| crystal | space group | functional | result |
|---|---|---|---|
| In2AlP2Sb | Imm2 | r²SCAN | cell volume (12 atoms) 321.1 Å³ |
| hexagonal lead carbide (PbC) | P63/mmc, #194 | PET-MAD-S 1.6 (machine-learned potential) | cell volume 67.70 Å³; number of atoms in the cell 4 |
| InGaO3 | R-3c | SevenNet-0 (machine-learned potential) | cell volume (hexagonal axes) 338.4 Å³; number of formula units Z 6 |
| CaYTiNbO6 | Cc | r²SCAN | cell volume (Z = 8) 947.2 Å³ |